- Pd<sub>5</sub>Cu<sub>3</sub> (Cmmm, no. 65): r2SCAN elastic stiffness constant C<sub>44</sub> 68.0 GPa, elastic stiffness constant C<sub>55</sub> 85.5 GPa, elastic stiffness constant C<sub>66</sub> 82.0 GPa
- Y<sub>12</sub>SnSi<sub>4</sub>S<sub>28</sub> (P1, no. 1): r2SCAN elastic stiffness constant C<sub>11</sub> 114 GPa, elastic stiffness constant C<sub>12</sub> 53.9 GPa, elastic stiffness constant C<sub>13</sub> 43.8 GPa, elastic stiffness constant C<sub>22</sub> 86.9 GPa, elastic stiffness constant C<sub>23</sub> 54.8 GPa, elastic stiffness constant C<sub>33</sub> 114 GPa
- V<sub>2</sub>RuIr<sub>5</sub> (Amm2, no. 38): r2SCAN elastic stiffness constant C<sub>11</sub> 667 GPa, elastic stiffness constant C<sub>12</sub> 187 GPa, elastic stiffness constant C<sub>13</sub> 195 GPa, elastic stiffness constant C<sub>22</sub> 644 GPa, elastic stiffness constant C<sub>23</sub> 190 GPa, elastic stiffness constant C<sub>33</sub> 624 GPa
- V<sub>3</sub>As<sub>2</sub> (P4/m, no. 83): r2SCAN elastic stiffness constant C<sub>11</sub> 235 GPa, elastic stiffness constant C<sub>12</sub> 73.8 GPa, elastic stiffness constant C<sub>13</sub> 54.9 GPa, elastic stiffness constant C<sub>33</sub> 153 GPa, elastic stiffness constant C<sub>44</sub> 86.0 GPa, elastic stiffness constant C<sub>66</sub> 84.0 GPa
- RbVO2(SO4) (P212121): r2SCAN elastic stiffness constant C<sub>11</sub> 55.6 GPa, elastic stiffness constant C<sub>12</sub> 19.4 GPa, elastic stiffness constant C<sub>13</sub> 23.4 GPa, elastic stiffness constant C<sub>22</sub> 29.7 GPa, elastic stiffness constant C<sub>23</sub> 24.3 GPa, elastic stiffness constant C<sub>33</sub> 32.6 GPa
- ScAu<sub>2</sub>Zn<sub>3</sub> (P6/mmm, no. 191): r2SCAN elastic stiffness constant C<sub>11</sub> 188 GPa, elastic stiffness constant C<sub>12</sub> 85.0 GPa, elastic stiffness constant C<sub>13</sub> 77.1 GPa, elastic stiffness constant C<sub>33</sub> 231 GPa, elastic stiffness constant C<sub>44</sub> 45.7 GPa
- SrCaCr(PO<sub>4</sub>)<sub>2</sub> (P-1, no. 2): r2SCAN+U elastic stiffness constant C<sub>24</sub> -0.6 GPa, elastic stiffness constant C<sub>25</sub> -4.8 GPa, elastic stiffness constant C<sub>26</sub> 26.0 GPa, elastic stiffness constant C<sub>34</sub> 3.6 GPa, elastic stiffness constant C<sub>35</sub> 4.0 GPa, elastic stiffness constant C<sub>36</sub> 7.2 GPa
- EuCu<sub>2</sub>Sn<sub>2</sub> (C2/m, no. 12): r2SCAN elastic stiffness constant C<sub>44</sub> 49.9 GPa, elastic stiffness constant C<sub>55</sub> 34.1 GPa, elastic stiffness constant C<sub>66</sub> 27.8 GPa, elastic stiffness constant C<sub>15</sub> -7.8 GPa, elastic stiffness constant C<sub>25</sub> 10.4 GPa, elastic stiffness constant C<sub>35</sub> -11.0 GPa
- Hf<sub>4</sub>Cu<sub>2</sub>S (C2/m, no. 12): r2SCAN elastic stiffness constant C<sub>11</sub> 170 GPa, elastic stiffness constant C<sub>12</sub> 125 GPa, elastic stiffness constant C<sub>13</sub> 107 GPa, elastic stiffness constant C<sub>22</sub> 206 GPa, elastic stiffness constant C<sub>23</sub> 97.2 GPa, elastic stiffness constant C<sub>33</sub> 233 GPa
- YCuSi<sub>2</sub> (Cmcm, no. 63): r2SCAN elastic stiffness constant C<sub>11</sub> 188 GPa, elastic stiffness constant C<sub>12</sub> 73.7 GPa, elastic stiffness constant C<sub>13</sub> 49.8 GPa, elastic stiffness constant C<sub>22</sub> 219 GPa, elastic stiffness constant C<sub>23</sub> 91.7 GPa, elastic stiffness constant C<sub>33</sub> 196 GPa
- Y<sub>5</sub>P<sub>4</sub>S (I4/m, no. 87): r2SCAN elastic stiffness constant C<sub>16</sub> 19.0 GPa
- BaNd<sub>2</sub>NiO<sub>5</sub> (Immm, no. 71): r2SCAN+U elastic stiffness constant C<sub>44</sub> 48.1 GPa, elastic stiffness constant C<sub>55</sub> 82.9 GPa, elastic stiffness constant C<sub>66</sub> 36.7 GPa